Measured properties

composition & method & Sommerfeld coefficient [mJ/(mol K²)] \\
\hline
CeCu2Si2 & experiment & 1200 \\
Ni (fcc) & experiment & 7 \\
UCd11 (C/T extrapolated to 0 K) & experiment & 840 \\
CeSn3.02 & experiment & 66 \\
YbBiPt & experiment & 8100 \\
CeAl3 (paramagnetic heavy-fermion state) & experiment & 1600 \\
Ti & experiment & 3.4 \\
Mg(B0.8C0.2)2 (polycrystal, nominal composition) & experiment & 1.4 \\